Computed values

Formula; Symmetry; System; Theory; Result
NaLiPuS3; P21/m; -; r²SCAN; formation enthalpy -1.65 eV/atom
HgCd4O5; C2/m; (010) surface, ending in HgCd4O5 over HgCd4O5; r²SCAN; mean tensile surface stress (τ_11 + τ_22)/2 0.4 N/m
Cs2LaPu3O12; C2/m; -; r²SCAN; "VB effective density of states at 300 K 3.2e+20 per cm³; energy separation to the next valence band of the same spin 0.01 eV; depth of the opposite-spin valence-band top below the VBM 0.59 eV"
Y0.208Lu1.792O3; Ia-3; substitutionally disordered alloy; HSE06; computed bandgap 5.38 eV